First-principles data

r2SCAN+rVV10 gives the Sc₂O₃(110)–Cu(111) interface (remark: this method failed a lab check: a work of adhesion's change between two substrates) a work of separation W_sep of 1.03 J/m^2, an effective work of adhesion min(W_sep, 2γ_metal) of 1.03 J/m^2 and a contact angle (CA) of 116 degrees. GGA-PBEsol predicts that Se replacing F (next to 8 F and 4 La) in trigonal lanthanum fluoride (1 in 18) has a total spin magnetic moment of the cell of 1 Bohr magnetons and a maximum local spin moment of 0.556 Bohr magnetons. r²SCAN predicts that Na₃La₉O₃(BO₃)₈ (P6̄2m, No. 189) has an elastic constant C11 of 226 GPa, an elastic constant C12 of 84.6 GPa, an elastic constant C13 of 76.5 GPa, an elastic constant C33 of 155 GPa and an elastic constant C44 of 43.0 GPa. r2SCAN+rVV10 gives Sr3SnI2 (Immm) a formation enthalpy of -1.3 eV/atom. r2SCAN+D3(BJ) predicts that TiPt₂S₃Se₃ (Cm, No. 8) has a lowest optical phonon frequency at Γ (imaginary shown as negative) of 37.71 cm-1. r2SCAN+rVV10 gives ordered GeTe₀.₈S₀.₂ (Imm2, No. 44) an EFG tensor eigenvalue V_zz for S of 4.36 ×10²¹ V/m², a S-site field-gradient asymmetry parameter of 0.90, a size of the S NMR quadrupolar coupling C_Q of 7.32 MHz and a highest nuclear quadrupole resonance frequency of sulfur of 4.13 MHz. r2SCAN+rVV10 predicts that 6H-lead(II) iodide has a shear modulus of 6.9 GPa, a Young's modulus of 17.8 GPa, a Poisson ratio (ν) of 0.29, a mass per unit volume of 6.02 g/cm^3, a B of 14.2 GPa and a universal anisotropy of 0.18. In the lab, PbI2 (CdI2 type, P-3m1) shows a shear modulus of 6.59 GPa (298 K, Hill average of single-crystal elastic constants, Brillouin scattering), a Poisson's ratio of 0.313 (298 K, Hill average from single-crystal constants, Brillouin scattering) and a bulk modulus of 15.44 GPa (298 K, adiabatic, Hill average from single-crystal constants, Brillouin scattering). In the lab, PbI2 (hexagonal, P-3m1) shows a density of 6160 kg/m³, or 6.16 g/cm³ (298 K). r2SCAN+rVV10 gives Tl₂U₂HfSe₆ (C2/m, No. 12) a magnetization of 0.21 T. the Boltzmann equation for a metal (r2SCAN, scaled by Ziman's formula, with PBEsol's spin-orbit correction) predicts that RaBa₄Nb₂O₉ (I4mm, No. 107) (spin-orbit: if heavy) has a Ziman resistivity ρ_e-ph at T = 77 K (r²SCAN plus SOC correction, if any) of 2.73 μΩ-cm. r2SCAN shifted to the HSE06 gap gives KSc₂InS₄ (P6̄m2, No. 187) a theoretical excess of the optical onset over the energy gap of 1.05 eV, a direct absorption onset at α = 10 μm⁻¹ of 2.97 eV, a direct-transition absorption coefficient α(589 nm) of 0.00 per μm and an ideal solar cell efficiency for a 0.5 μm thick absorber with direct absorption only of 3.7 %. DD-RSH-CAM gives a missing N atom in cubic boron nitride (remark: further charges may be stable) a (3+/2+) triple donor level above the valence band of 1.00 eV, a (3+/2+) triple donor level below the conduction band of 5.56 eV, a (2+/+) double donor level above the valence band of 1.20 eV, a (2+/+) double donor level below the conduction band of 5.36 eV, a (+/3−) transition level above the valence band of 5.06 eV and a (+/3−) transition level below the conduction band of 1.50 eV. r²SCAN gives La₂PdSn₆ (Amm2, No. 38) a bulk elastic modulus of 64 GPa.